r2SCAN+rVV10 predicts that AgCs2BSe4 in C2 has a magnetic moment of 0.00 μB/formula unit. r2SCAN predicts that Ga2Ta3Hf in P4/mmm has a net moment of 0.00 μB/formula unit. r2SCAN+rVV10 gives thiospinel Co2ZnS4 a net moment per formula unit of 0.00 μB. r2SCAN predicts that cubic elpasolite Cs2NaLaBr6 in Fm-3m has a net magnetic moment of 0.00 μB per formula unit. r2SCAN gives GaCrNi2O5 in P63/mmc a net moment of 0.00 μB/formula unit. r2SCAN predicts that Zn2V3N in P4132 has a net magnetic moment of 0.00 μB/formula unit. r2SCAN+rVV10 predicts that OsKH2Cl8 in P-1 has a magnetic moment of 0.00 μB/formula unit. PBEsol gives monoclinic barium orthotitanate a net magnetic moment of 0.00 μB/formula unit. HSE06 predicts that GeCr2VSe4S2 in P1 (remark: another spin order may be lower) has a total spin moment per formula unit of 7.07 μB. r2SCAN0 gives Zr3Y4O12 in P-1 a magnetic moment of 0.00 μB per formula unit. PBEsol predicts that MnGa4CuSe8 in R3m (remark: another spin order may be lower) has a net moment per formula unit of 3.52 μB. r2SCAN predicts that Al2Cd4Li7P7 in P1 has a magnetic moment per formula unit of 0.00 μB. r2SCAN gives In2MgCaO5 in Pbam a total spin moment of 0.00 μB/formula unit. r2SCAN predicts that sapphire (aluminum oxide) has a magnetic moment per formula unit of 0.00 μB. r2SCAN predicts that Ir3Ru4 in R-3m has a magnetic moment of 0.00 μB/formula unit. r2SCAN+SOC predicts that PtNi2CrN in P4/mmm (remark: another spin order may be lower) has a net magnetic moment of 3.80 μB per formula unit.